Simulation summary

Task: estimate the DFT (r2SCAN) result for the Ti-Mn-Co compound Ti2MnCo (space group Fm-3m).
Answer: Ti 3d partial density of states at the Fermi level per eV per Ti atom 0.22, Mn 3d partial density of states at the Fermi level per eV per Mn atom 0.22 and Co 3d partial density of states at the Fermi level per eV per Co atom 0.21

Task: estimate the DFT (r2SCAN) result for the Ni-Pd-Ag compound NiPd4Ag (space group P4/mmm).
Answer: Ni 3d partial density of states at the Fermi level per eV per Ni atom 0.87, Pd 4d partial density of states at the Fermi level per eV per Pd atom 0.54 and Ag 4d partial density of states at the Fermi level per eV per Ag atom 0.059

Q: What does DFT (r2SCAN) give for the cobalt nickel arsenide CoNiAs4 (space group P2/m)?
A: The Co 3d partial density of states at the Fermi level per eV per Co atom is 0.30, the Ni 3d partial density of states at the Fermi level per eV per Ni atom is 0.15, the As 4s partial density of states at the Fermi level per eV per As atom is 0.015 and the As 4p partial density of states at the Fermi level per eV per As atom is 0.16.

Q: What does DFT (r2SCAN) give for the lanthanum cobalt indium germanide La3CoIn3Ge2 (space group P-62m)?
A: The La 5d partial density of states at the Fermi level per eV per La atom is 0.53, the La 4f partial density of states at the Fermi level per eV per La atom is 0.042, the Co 3d partial density of states at the Fermi level per eV per Co atom is 0.42, the In 5s partial density of states at the Fermi level per eV per In atom is 0.017, the In 5p partial density of states at the Fermi level per eV per In atom is 0.13 and the Ge 4s partial density of states at the Fermi level per eV per Ge atom is 0.010.

Q: What does DFT (r2SCAN) give for the Ca-Mg-Ag compound Ca6Mg5Ag (space group Cmmm)?
A: The Ca 3d partial density of states at the Fermi level per eV per Ca atom is 0.75 and the Ag 4d partial density of states at the Fermi level per eV per Ag atom is 0.026.

Q: What does r2SCAN+U give for the manganese gallium ruthenium oxide MnGaRuO6 (space group P4_2nm)?
A: The Mn 3d partial density of states at the Fermi level per eV per Mn atom is 0.050, the Ga 4s partial density of states at the Fermi level per eV per Ga atom is 0.002, the Ga 4p partial density of states at the Fermi level per eV per Ga atom is 0.001, the Ru 4d partial density of states at the Fermi level per eV per Ru atom is 0.25 and the O 2p partial density of states at the Fermi level per eV per O atom is 0.066.

Task: estimate the DFT (r2SCAN) result for YAu2InGa (space group P4/nmm).
Answer: Y 4d partial density of states at the Fermi level per eV per Y atom 0.90, Au 5d partial density of states at the Fermi level per eV per Au atom 0.11, In 5s partial density of states at the Fermi level per eV per In atom 0.039, In 5p partial density of states at the Fermi level per eV per In atom 0.35, Ga 4s partial density of states at the Fermi level per eV per Ga atom 0.043 and Ga 4p partial density of states at the Fermi level per eV per Ga atom 0.49

Q: What does DFT (r2SCAN) give for LaCuSi (space group I41md)?
A: The La 5d partial density of states at the Fermi level per eV per La atom is 1.08, the La 4f partial density of states at the Fermi level per eV per La atom is 0.083, the Cu 3d partial density of states at the Fermi level per eV per Cu atom is 0.13 and the Si 3p partial density of states at the Fermi level per eV per Si atom is 0.42.

Q: What does DFT (r2SCAN) give for SrNiGeSi2 (space group I4mm)?
A: The Sr 4d partial density of states at the Fermi level per eV per Sr atom is 0.15, the Ni 3d partial density of states at the Fermi level per eV per Ni atom is 0.33, the Ge 4s partial density of states at the Fermi level per eV per Ge atom is 0.020, the Ge 4p partial density of states at the Fermi level per eV per Ge atom is 0.34 and the Si 3p partial density of states at the Fermi level per eV per Si atom is 0.24.

Task: estimate the DFT (r2SCAN) result for the actinium gold oxide Ac2AuO2 (space group I4/mmm).
Answer: Au 5d partial density of states at the Fermi level per eV per Au atom 0.026, Ac 6d partial density of states at the Fermi level per eV per Ac atom 0.40, Ac 5f partial density of states at the Fermi level per eV per Ac atom 0.097 and O 2p partial density of states at the Fermi level per eV per O atom 0.035

Task: estimate the DFT (r2SCAN) result for Ba3In4Al2 (space group C2/m).
Answer: Ba 5d partial density of states at the Fermi level per eV per Ba atom 0.55, In 5s partial density of states at the Fermi level per eV per In atom 0.007, In 5p partial density of states at the Fermi level per eV per In atom 0.58 and Al 3p partial density of states at the Fermi level per eV per Al atom 0.38

Q: What does DFT (r2SCAN) give for the lanthanum platinum silicide La2PtSi3 (space group P6/mmm)?
A: The La 5d partial density of states at the Fermi level per eV per La atom is 0.76, the La 4f partial density of states at the Fermi level per eV per La atom is 0.085, the Pt 5d partial density of states at the Fermi level per eV per Pt atom is 0.24 and the Si 3p partial density of states at the Fermi level per eV per Si atom is 0.25.

Q: What does DFT (r2SCAN) give for Zr2RuB6 (space group Pbam)?
A: The Zr 4d partial density of states at the Fermi level per eV per Zr atom is 0.38, the Ru 4d partial density of states at the Fermi level per eV per Ru atom is 0.59 and the B 2p partial density of states at the Fermi level per eV per B atom is 0.081.

Q: What does DFT (r2SCAN) give for ZrPt5Al (space group P4/mmm)?
A: The Zr 4d partial density of states at the Fermi level per eV per Zr atom is 0.19, the Pt 5d partial density of states at the Fermi level per eV per Pt atom is 0.23 and the Al 3p partial density of states at the Fermi level per eV per Al atom is 0.12.

Task: estimate the DFT (r2SCAN) result for PdGa2Al8 (space group C2/m).
Answer: Pd 4d partial density of states at the Fermi level per eV per Pd atom 0.21, Ga 4s partial density of states at the Fermi level per eV per Ga atom 0.094, Ga 4p partial density of states at the Fermi level per eV per Ga atom 0.25 and Al 3p partial density of states at the Fermi level per eV per Al atom 0.22

Task: estimate the DFT (r2SCAN) result for the strontium platinum gold germanide Sr3Pt2Au2Ge4 (space group Immm).
Answer: Sr 4d partial density of states at the Fermi level per eV per Sr atom 0.48, Pt 5d partial density of states at the Fermi level per eV per Pt atom 0.40, Au 5d partial density of states at the Fermi level per eV per Au atom 0.076, Ge 4s partial density of states at the Fermi level per eV per Ge atom 0.033 and Ge 4p partial density of states at the Fermi level per eV per Ge atom 0.50

Task: estimate the DFT (r2SCAN) result for the Co-Rh-Ir compound CoRhIr (space group P3m1).
Answer: Co 3d partial density of states at the Fermi level per eV per Co atom 1.30, Rh 4d partial density of states at the Fermi level per eV per Rh atom 1.04 and Ir 5d partial density of states at the Fermi level per eV per Ir atom 1.04

Task: estimate the DFT (r2SCAN) result for SrAg6Al4 (space group P-6m2).
Answer: Sr 4d partial density of states at the Fermi level per eV per Sr atom 0.71, Ag 4d partial density of states at the Fermi level per eV per Ag atom 0.069 and Al 3p partial density of states at the Fermi level per eV per Al atom 0.50

Q: What does r2SCAN+rVV10 give for the europium manganese antimonide EuMn2Sb2 (space group P-3m1)?
A: The Eu 5d partial density of states at the Fermi level per eV per Eu atom is 0.12, the Eu 4f partial density of states at the Fermi level per eV per Eu atom is 0.21, the Mn 3d partial density of states at the Fermi level per eV per Mn atom is 0.082, the Sb 5s partial density of states at the Fermi level per eV per Sb atom is 0.001 and the Sb 5p partial density of states at the Fermi level per eV per Sb atom is 0.029.

Q: What does DFT (r2SCAN) give for the zirconium nickel arsenide Zr2Ni3As3 (space group Pnma)?
A: The Zr 4d partial density of states at the Fermi level per eV per Zr atom is 0.64, the Ni 3d partial density of states at the Fermi level per eV per Ni atom is 0.64, the As 4s partial density of states at the Fermi level per eV per As atom is 0.017 and the As 4p partial density of states at the Fermi level per eV per As atom is 0.23.

Q: What does DFT (r2SCAN) give for MoNi6Zn (space group Pmm2)?
A: The Mo 4d partial density of states at the Fermi level per eV per Mo atom is 1.16, the Ni 3d partial density of states at the Fermi level per eV per Ni atom is 0.65 and the Zn 3d partial density of states at the Fermi level per eV per Zn atom is 0.019.

Q: What does DFT (r2SCAN) give for the Ca-In compound CaIn (space group Pm-3m)?
A: The Ca 3d partial density of states at the Fermi level per eV per Ca atom is 0.31, the In 5s partial density of states at the Fermi level per eV per In atom is 0.044 and the In 5p partial density of states at the Fermi level per eV per In atom is 0.47.

Task: estimate the DFT (r2SCAN) result for YRh4Sn3 (space group R-3m).
Answer: Y 4d partial density of states at the Fermi level per eV per Y atom 0.39, Rh 4d partial density of states at the Fermi level per eV per Rh atom 0.49, Sn 5s partial density of states at the Fermi level per eV per Sn atom 0.046 and Sn 5p partial density of states at the Fermi level per eV per Sn atom 0.19

Task: estimate the DFT (r2SCAN) result for the Nb-V-Rh compound Nb4V3Rh (space group P4/mmm).
Answer: Nb 4d partial density of states at the Fermi level per eV per Nb atom 0.59, V 3d partial density of states at the Fermi level per eV per V atom 1.12 and Rh 4d partial density of states at the Fermi level per eV per Rh atom 0.30

Q: What does DFT (r2SCAN) give for the lithium chromium nitride Li5Cr2N5 (space group P-1)?
A: The Cr 3d partial density of states at the Fermi level per eV per Cr atom is 0.33 and the N 2p partial density of states at the Fermi level per eV per N atom is 0.10.

Q: What does DFT (r2SCAN) give for LiLaZn2Ge2 (space group P-3m1)?
A: The La 5d partial density of states at the Fermi level per eV per La atom is 0.19, the La 4f partial density of states at the Fermi level per eV per La atom is 0.063, the Zn 3d partial density of states at the Fermi level per eV per Zn atom is 0.004, the Ge 4s partial density of states at the Fermi level per eV per Ge atom is 0.003 and the Ge 4p partial density of states at the Fermi level per eV per Ge atom is 0.14.

Task: estimate the DFT (r2SCAN) result for the Mg-Rh-Pt compound MgRh2Pt8 (space group C2/m).
Answer: Rh 4d partial density of states at the Fermi level per eV per Rh atom 1.94 and Pt 5d partial density of states at the Fermi level per eV per Pt atom 1.13

Q: What does DFT (r2SCAN) give for the Sr-Cu-Ag compound SrCuAg (space group P-6m2)?
A: The Sr 4d partial density of states at the Fermi level per eV per Sr atom is 0.42, the Cu 3d partial density of states at the Fermi level per eV per Cu atom is 0.050 and the Ag 4d partial density of states at the Fermi level per eV per Ag atom is 0.029.

Q: What does DFT (r2SCAN) give for the Y-Au-Ga compound Y2AuGa3 (space group P3m1)?
A: The Y 4d partial density of states at the Fermi level per eV per Y atom is 0.34, the Au 5d partial density of states at the Fermi level per eV per Au atom is 0.048, the Ga 4s partial density of states at the Fermi level per eV per Ga atom is 0.019 and the Ga 4p partial density of states at the Fermi level per eV per Ga atom is 0.12.

Q: What does DFT (r2SCAN) give for Ba8RhIn2 (space group C2/m)?
A: The Ba 5d partial density of states at the Fermi level per eV per Ba atom is 0.62, the Rh 4d partial density of states at the Fermi level per eV per Rh atom is 0.18, the In 5s partial density of states at the Fermi level per eV per In atom is 0.011 and the In 5p partial density of states at the Fermi level per eV per In atom is 0.56.

Task: estimate the DFT (r2SCAN) result for VB3 (space group C2/m).
Answer: V 3d partial density of states at the Fermi level per eV per V atom 0.57 and B 2p partial density of states at the Fermi level per eV per B atom 0.046

Task: estimate the DFT (r2SCAN) result for the platinum zinc arsenide Pt8Zn2As (space group P4/mmm).
Answer: Pt 5d partial density of states at the Fermi level per eV per Pt atom 0.85, Zn 3d partial density of states at the Fermi level per eV per Zn atom 0.014, As 4s partial density of states at the Fermi level per eV per As atom 0.028 and As 4p partial density of states at the Fermi level per eV per As atom 0.27